crystal; symmetry; system; functional; remark; result; expt.
alpha-MnMoO₄; -; -; r²SCAN+U, with HSE06's ε∞; -; "highest vibration at Γ, with the longitudinal shift 992 cm⁻¹; static birefringence 0.11"; -
Li₂BaSiS₄; I4̄2m; -; r2SCAN; -; "rms displacement along one axis at 0 K (Li) 0.098 Å; rms displacement along one axis at 0 K (Ba) 0.040 Å; rms displacement along one axis at 0 K (Si) 0.048 Å; rms displacement along one axis at 0 K (S) 0.055 Å"; -
Mn2Os3C; P-6m2; (10-12) surface; r2SCAN; -; surface energy 3.07 J/m²; -
C₉H₁₂BIO₅; P1̄; -; r²SCAN+rVV10; -; "field gradient Vzz (B) 3.06 ×10²¹ V/m²; field gradient's asymmetry (B) 0.35; quadrupole coupling size (B) 3.01 MHz; highest NQR line (B) 1.53 MHz; field gradient Vzz (I) 112 ×10²¹ V/m²; field gradient's asymmetry (I) 0.15"; -
Na₄CdTeO₆; C2; -; r2SCAN; -; "field gradient Vzz (Cd) 7.98 ×10²¹ V/m²; field gradient's asymmetry (Cd) 0.22; field gradient Vzz (Te) -2.65 ×10²¹ V/m²; field gradient's asymmetry (Te) 0.01"; -
Sr₂YBiO₆; R3̄; -; r2SCAN; -; "energy above hull 16 meV/atom; cohesive energy 5.36 eV/atom; density 6.32 g/cm³; formation energy with spin-orbit coupling -2.608 eV/atom"; -
ReO3-type UO₃; -; -; HSE06; -; formation energy -3.23 eV per atom; formation enthalpy -1213.7 kJ/mol, or -3.1449 eV/atom (δ, powder, 298.15 K, solution calorimetry)
Cd₂SnO₄; Pbam; uniaxial strain ∥ [001]: +1.5%; PET-MAD-S 1.6+D3(BJ) (machine-learned potential); -; "mean lattice thermal conductivity at 300 K 6.915 W/(m K); mean lattice thermal conductivity at 300 K with a single isotope of each element 6.996 W/(m K)"; -
L12 FeNi₃; Pm3̄m; -; r2SCAN; -; "unscreened plasma energy of free electrons 6.76 eV; lowest plasmon 11.56 eV; plasmonic quality −ε1/ε2 at 633 nm 0.43; sunlight absorbed by an opaque piece 32 %; daylight through a 10 nm film 15 %; mean interband ε2 from 800 to 2500 nm 25"; -
Mg3Rh2Ga4; C2/m; -; r2SCAN; -; states at the Fermi level 0.35 per eV per atom; -
Pb2VO(SeO3)3; P21/c; -; r²SCAN+U; -; "sizes of spin moments (with spin-orbit coupling, V) 0.74 μB; net spin moment (with spin-orbit coupling) 1.00 μB per formula unit"; -
CdAlSbSe; R3m; holes; HSE06 + spin-orbit coupling; -; "highest power factor over relaxation time (300 K) 3.2 ×10¹⁰ W/(m K² s); highest power factor over relaxation time (600 K) 10 ×10¹⁰ W/(m K² s); highest power factor over relaxation time (900 K) 20 ×10¹⁰ W/(m K² s)"; -
RbZn(HSeO₃)₂Br; P2/c; n-type carriers; r²SCAN + spin-orbit coupling; -; "Seebeck coefficient at 600 K (doping 1e+18 per cm³) -650 μV/K; Seebeck coefficient at 600 K (doping 1e+19 per cm³) -452 μV/K; Seebeck coefficient at 600 K (doping 1e+20 per cm³) -264 μV/K; Seebeck coefficient at 600 K (doping 1e+21 per cm³) -115 μV/K"; -
ZnCo(PO₄)(OH); P1̄; -; r²SCAN+U; -; largest spin moment within a sphere 2.64 μB; -
Cu3Ag; C2/m; -; r2SCAN; -; formation energy 0.09 eV per atom; -
AuCl₅; Cmcm; -; r²SCAN+rVV10; -; "calculated least direct gap 0.87 eV; calculated band gap with spin-orbit coupling 0.91 eV"; -
Fe6CoAl; P4/mmm; -; r²SCAN+DMFT at 600 K with a fixed double counting; -; "magnetic ions' share of the states at the poorer edge of the gap by DMFT, taken as 0 if there is no gap or a wide band sets it 0.00 %; mean lasting moment of the Fe atoms by DMFT 1.63 μB"; -
ScO; R3̄m; Ta_Sc defect (6-fold site), dopant: Ta, 12.5%; r2SCAN; -; "lattice constant a 3.308 Å; lattice constant c 17.89 Å; mean distance from the doped site to its 6 nearest neighbours 2.081 Å; change in volume per atom -0.651 %"; -
SiSe₁.₅S₀.₅; Ibam; randomly substituted solid solution; r²SCAN+rVV10; -; "mixing energy 3.2 meV/atom; interaction parameter 0.025 eV per shared site; density 3.31 g/cm³; volume above Vegard's law 0.4 %"; -
C₁₀H₁₀Cd₂N₄O₁₀; P2₁/c; -; r²SCAN+rVV10; -; "shear modulus 12.8 GPa; Young's modulus 33.6 GPa; Poisson ratio 0.32; density 2.70 g/cm³; hydrostatic bulk modulus 25.4 GPa; universal anisotropy index 2.2"; -
Sc2TiP3; C2/m; -; r2SCAN; -; "mean Bader charge (Sc) 1.67 e; mean Bader charge (Ti) 1.61 e; mean Bader charge (P) -1.65 e"; -
Pd₄Pt₄Au; I4/mmm; -; r2SCAN; -; "Curie temperature 234 K; mean field temperature 306 K; Curie Weiss temperature 306 K; magnon bandwidth 673 meV"; -
Mn7SiO12; I41/acd; -; r²SCAN+rVV10; -; calculated band gap 0.38 eV; -
Sr₃PdPt₆B₂; R3̄m; -; r2SCAN; -; "interband ε2 (0.5 eV) 47; interband ε2 (0.75 eV) 41; interband ε2 (1 eV) 42; interband ε2 (1.25 eV) 40; interband ε2 (1.5 eV) 32; interband ε2 (2 eV) 15"; -
TiCuZnGe; Pmmm; -; optB88-vdW; -; "density of states within about 0.2 eV of the Fermi level 0.389 states/eV per atom; mean Fermi velocity 5.139 10⁵ m/s"; -
InN(112̄0) covered by PtCoO₂(011̄2); -; -; r²SCAN+rVV10 with HSE06 band edges; this method failed a lab check: a barrier's change between two metals on one substrate; "electron barrier -0.72 eV; hole barrier 1.40 eV"; -
Ti₅Sb₈; I4₁22; -; r2SCAN; -; states at Fermi level with spin-orbit coupling 0.45 per eV per atom; -
InGaZnO₄; P2/m; Hf_In–V_Ga, chemically ordered alloy; PBE0; Hf_In–v_Ga can rearrange into a lower defect; transition level above valence band (-1/-2) 1.78 eV; -
Pd₃CdH; Pm3̄m; -; r2SCAN; -; volume 13.2 Å³ per atom; -
Sc₂FeIrGa₄; Amm2; -; r2SCAN; -; sizes of spin moments (with spin-orbit coupling, Fe) 2.53 μB; -
HfSSe; Pm; -; rev-vdW-DF2; -; volume 23.4 Å³ per atom; -
CaY₃Ru; C2/m; -; r2SCAN; -; "field gradient Vzz (Ca) 1.83 ×10²¹ V/m²; field gradient's asymmetry (Ca) 0.19; quadrupole coupling size (Ca) 1.80 MHz; highest NQR line (Ca) 0.385 MHz; field gradient Vzz (Ru) 6.28 ×10²¹ V/m²; field gradient's asymmetry (Ru) 0.86"; -